Computed values

crystal	space group	theory	result
Zr$_3$TeSe$_2$	P-6m2	r²SCAN	shear modulus G 71 GPa; Young's modulus (Y) 177 GPa
Sn$_2$Ni$_2$NbSc	R3m	r²SCAN	shear modulus G 77.6 GPa; Young's modulus (Y) 194 GPa; Poisson's coefficient ν 0.25; ρ 7.48 g/cm3; modulus of hydrostatic compression 129 GPa; universal anisotropy factor A$_U$ 0.04
Sc$_5$PS$_4$	Immm	r²SCAN	shear modulus G 63.1 GPa; Young's modulus (Y) 158 GPa; Poisson's coefficient ν 0.25; ρ 3.56 g/cm3; modulus of hydrostatic compression 105 GPa; universal anisotropy factor A$_U$ 0.95
La2Au3Si	Fmmm	r²SCAN	shear modulus G 28.4 GPa; Young's modulus (Y) 77.0 GPa; Poisson's coefficient ν 0.35; ρ 10.4 g/cm3; modulus of hydrostatic compression 82.8 GPa; universal anisotropy factor A$_U$ 0.37
Zn$_2$Ba$_2$Si	C2/m	r²SCAN	shear modulus G 18.7 GPa; Young's modulus (Y) 46.7 GPa; Poisson's coefficient ν 0.25; ρ 4.72 g/cm3; modulus of hydrostatic compression 30.9 GPa; universal anisotropy factor A$_U$ 0.27
RbPb	I41/acd	r²SCAN	shear modulus G 7.0 GPa; Young's modulus (Y) 17.5 GPa; Poisson's coefficient ν 0.25; ρ 5.49 g/cm3; modulus of hydrostatic compression 11.7 GPa; universal anisotropy factor A$_U$ 0.17
TlAuZr	P6$_3$/mmc	r²SCAN	shear modulus G 30 GPa; Young's modulus (Y) 83 GPa
InPd$_3$Ba	Imma	r²SCAN	shear modulus G 27.5 GPa; Young's modulus (Y) 72.4 GPa; Poisson's coefficient ν 0.31; ρ 7.98 g/cm3; modulus of hydrostatic compression 61.7 GPa; universal anisotropy factor A$_U$ 0.47
samarium oxycarbonate	C2/c	r²SCAN	shear modulus G 61 GPa; Young's modulus (Y) 159 GPa
NbSrSi$_2$O$_7$	C2	r²SCAN	shear modulus G 64.2 GPa; Young's modulus (Y) 168 GPa; Poisson's coefficient ν 0.31; ρ 4.18 g/cm3; modulus of hydrostatic compression 140 GPa; universal anisotropy factor A$_U$ 1.8
Al$_4$CuRhSr$_2$	Amm2	r²SCAN	shear modulus G 38.6 GPa; Young's modulus (Y) 94.4 GPa; Poisson's coefficient ν 0.22; ρ 4.29 g/cm3; modulus of hydrostatic compression 54.6 GPa; universal anisotropy factor A$_U$ 0.60
V$_4$O$_5$	I4/m	r2SCAN+U	shear modulus G 106 GPa; Young's modulus (Y) 266 GPa